Calculated properties

orthorhombic Al4AgCu8 in Pmm2
functional: r2SCAN
interband ε2 (0.5 eV): 106
interband ε2 (0.75 eV): 65
interband ε2 (1 eV): 39
interband ε2 (1.25 eV): 30
interband ε2 (1.5 eV): 29
interband ε2 (2 eV): 18

Zr5S2 in C2/c
functional: r2SCAN
interband ε2 (0.5 eV): 73
interband ε2 (0.75 eV): 48
interband ε2 (1 eV): 38
interband ε2 (1.25 eV): 34
interband ε2 (1.5 eV): 30
interband ε2 (2 eV): 25

orthorhombic ordered CaGa0.5Al0.5 in Cmcm
functional: r2SCAN
interband ε2 (0.5 eV): 40
interband ε2 (0.75 eV): 22
interband ε2 (1 eV): 14
interband ε2 (1.25 eV): 27
interband ε2 (1.5 eV): 29
interband ε2 (2 eV): 13

tetragonal Ga2IrNi9 in P4/mmm
functional: r2SCAN
interband ε2 (3 eV): 11
interband ε2 (5 eV): 6.0

tetragonal Y3Te4 in I4/mmm
functional: r2SCAN+rVV10
interband ε2 (3 eV): 6.3
interband ε2 (5 eV): 6.9

orthorhombic CoHfB3 in Cmcm
functional: r2SCAN
interband ε2 (0.5 eV): 24
interband ε2 (0.75 eV): 23
interband ε2 (1 eV): 27
interband ε2 (1.25 eV): 30
interband ε2 (1.5 eV): 38
interband ε2 (2 eV): 21

trigonal PtIrLa2 in P-3m1
functional: r2SCAN
interband ε2 (0.5 eV): 19
interband ε2 (0.75 eV): 21
interband ε2 (1 eV): 20
interband ε2 (1.25 eV): 20
interband ε2 (1.5 eV): 16
interband ε2 (2 eV): 7.1

La2Pd2Cu15 in R-3m
functional: r2SCAN
interband ε2 (0.5 eV): 143
interband ε2 (0.75 eV): 73
interband ε2 (1 eV): 44
interband ε2 (1.25 eV): 32
interband ε2 (1.5 eV): 21
interband ε2 (2 eV): 15

monoclinic BiY6Sb3Se2 in C2/m
functional: r2SCAN+rVV10
interband ε2 (3 eV): 9.5
interband ε2 (5 eV): 9.5

tetragonal Rh2BaGe2 in I4/mmm
functional: r2SCAN
interband ε2 (0.5 eV): 27
interband ε2 (0.75 eV): 23
interband ε2 (1 eV): 19
interband ε2 (1.25 eV): 18
interband ε2 (1.5 eV): 23
interband ε2 (2 eV): 13

monoclinic RhLa2Te in P21/m
functional: r2SCAN+rVV10
interband ε2 (0.5 eV): 14
interband ε2 (0.75 eV): 12
interband ε2 (1 eV): 6.3
interband ε2 (1.25 eV): 7.1
interband ε2 (1.5 eV): 8.8
interband ε2 (2 eV): 11

tetragonal PdRuSr2N in P4/mmm
functional: r2SCAN
interband ε2 (0.5 eV): 36
interband ε2 (0.75 eV): 41
interband ε2 (1 eV): 26
interband ε2 (1.25 eV): 18
interband ε2 (1.5 eV): 11
interband ε2 (2 eV): 7.7

tetragonal Sn4Ag3MgSr2 in P-4m2
functional: r2SCAN
interband ε2 (3 eV): 14
interband ε2 (5 eV): 5.3

orthorhombic WTaB in Cmcm
functional: r2SCAN
interband ε2 (3 eV): 18
interband ε2 (5 eV): 16

Ag2InAl2 in P4/mbm
functional: r2SCAN
interband ε2 (3 eV): 8.4
interband ε2 (5 eV): 2.2

tetragonal Al4AuFe3 in P4/mmm
functional: r2SCAN
interband ε2 (3 eV): 11
interband ε2 (5 eV): 10

ScHf2Co in Pnma
functional: r2SCAN
interband ε2 (3 eV): 14
interband ε2 (5 eV): 7.5

cubic InIrNiMg in F-43m
functional: r2SCAN
interband ε2 (0.5 eV): 133
interband ε2 (0.75 eV): 42
interband ε2 (1 eV): 36
interband ε2 (1.25 eV): 23
interband ε2 (1.5 eV): 20
interband ε2 (2 eV): 16

tetragonal In2PdSrSi in I4mm
functional: r2SCAN
interband ε2 (0.5 eV): 19
interband ε2 (0.75 eV): 10
interband ε2 (1 eV): 8.0
interband ε2 (1.25 eV): 11
interband ε2 (1.5 eV): 16
interband ε2 (2 eV): 26

hexagonal Ni3ZrSi2 in P6/mmm
functional: r2SCAN
interband ε2 (0.5 eV): 34
interband ε2 (0.75 eV): 31
interband ε2 (1 eV): 26
interband ε2 (1.25 eV): 24
interband ε2 (1.5 eV): 19
interband ε2 (2 eV): 14

tetragonal MnCuTe2 in P-4m2
functional: r2SCAN+rVV10
interband ε2 (3 eV): 4.9
interband ε2 (5 eV): 10

tetragonal Sn3Rh4ScLa2 in P-4m2
functional: r2SCAN
interband ε2 (3 eV): 13
interband ε2 (5 eV): 7.3

SrIr2 in Fd-3m
functional: r2SCAN
interband ε2 (0.5 eV): 50
interband ε2 (0.75 eV): 45
interband ε2 (1 eV): 37
interband ε2 (1.25 eV): 59
interband ε2 (1.5 eV): 64
interband ε2 (2 eV): 35

ScNbGaC in P-6m2
functional: r2SCAN
interband ε2 (0.5 eV): 24
interband ε2 (0.75 eV): 16
interband ε2 (1 eV): 19
interband ε2 (1.25 eV): 29
interband ε2 (1.5 eV): 28
interband ε2 (2 eV): 19